At the r2SCAN level, ZrTa2B4 [Immm, no. 71] shows a resistivity times mean free path along worst axis of 25.4 ×10⁻¹⁶ Ω m². According to r2SCAN+rVV10 with HSE06 band edges, orthorhombic MgSiN2(120)/hexagonal AlN(10-10), lattice match 2 has a valence offset (film less substrate) of -0.0488 eV and a conduction offset (film less substrate) of -0.105 eV. At the r2SCAN level, a (110)-oriented surface of barium hexaboride (BaB6) [Pm-3m, no. 221] (6.0 Å slab) shows a surface energy of 2.67 J/m2. According to r2SCAN+rVV10, VNi3P3 [Pmn2_1, no. 31] has a volume of 12.2 Å³/atom. According to r2SCAN, SrScZn2Ga2 [P-3m1] has a unscreened plasma energy of free electrons of 3.88 eV, a least unscreened plasma energy over polarisations of 3.14 eV, a lowest plasmon of 12.74 eV, a plasmonic quality −ε1/ε2 at 633 nm of 0.04, a sunlight absorbed by an opaque piece of 48 % and a daylight through a 10 nm film of 25 %. According to r2SCAN, ScNbGe [I4/mmm, no. 139] has an elastic constant (C11) of 148 GPa, an elastic constant (C12) of 142 GPa, an elastic constant (C13) of 63.0 GPa, an elastic constant (C33) of 235 GPa, an elastic constant (C44) of 68.3 GPa and an elastic constant (C66) of 101 GPa. At the r2SCAN level, Sc3MnIr4 [P4/mmm, no. 123] (remark: metallic, and in good metals electrons carry most of the heat) shows a bulk over shear modulus of 2.15, a longitudinal sound speed of 4.91 km/s, a transverse sound speed of 2.63 km/s, a mean sound speed of 2.94 km/s, a Debye temperature of 347 K and a minimum lattice thermal conductivity of 0.89 W/(m K). According to Eliashberg theory (on r2SCAN's linear response, with PBEsol's spin-orbit correction), TaW3 [Fm-3m] has a Sommerfeld coefficient γ in r2SCAN, with any correction for spin-orbit coupling of 4.11 mJ/(mol K²), a superconducting temperature by anisotropic Eliashberg theory in r2SCAN, with any correction for spin-orbit coupling of 0.0 K, an electron-phonon coupling λ of 0.18, a superconducting temperature by isotropic Eliashberg theory of 0.0 K, a product of λ and the phonons' mean square energy in r2SCAN, with any correction for spin-orbit coupling of 74 meV² and a logarithmic mean energy of the phonons that couple in r2SCAN, with any correction for spin-orbit coupling of 18.3 meV. At the r2SCAN+rVV10 level, Cs2CaCdI6 [P-3m1, no. 164] shows a mean electron effective mass of 0.55 m_e. At the r2SCAN level, LiLa2HO3 [Immm] shows a bulk over shear modulus of 1.67, a longitudinal sound speed of 6.12 km/s, a transverse sound speed of 3.53 km/s, a mean sound speed of 3.92 km/s, a Debye temperature of 504 K and a minimum lattice thermal conductivity of 1.4 W/(m K). According to r2SCAN+rVV10, a-Al22.6Si9.3Ti5.2O62.9 (remark: a learned potential made the glass) has a density of 3.04 g/cm³. At the r2SCAN level, YPt2Zn3 [Immm, no. 71] shows a states at the Fermi level of 0.33 per eV per atom.